First-principles data

Ni2ScSnO6 [R3], 119Sn Mössbauer spectrum by r2SCAN meta-GGA → δIS (Sn, rel. to CaSnO3 or SnO2) 0.25 mm/s, quadrupole splitting (QS) at the Sn site -0.33 mm/s, Vzz(Sn) 3.97 ×10²¹ V/m², EFG asymmetry parameter η at the Sn site 0.00